Computed values

mBEEF predicts that Ba2GeO6Zr (Fm-3m) has a volume of the conventional unit cell of 530.8 Å³ and a number of formula units Z of 4.
DFT (r2SCAN) gives BCV2 (Cmcm) a volume of the conventional unit cell of 145.4 Å³ and a number of atoms in the cell of 16.
PET-OMAD-S (machine-learned potential) gives Cs2GeMgTe4 (I-42m) a volume of the conventional unit cell (16 atoms) of 585.4 Å³.
MACE-MPA-0 (machine-learned potential) gives β-Mn2O7V2 (C2/m) (remark: not the ground state) a volume of the conventional unit cell of 297.2 Å³, a number of atoms in the cell of 22 and a volume per atom of 13.51 Å³.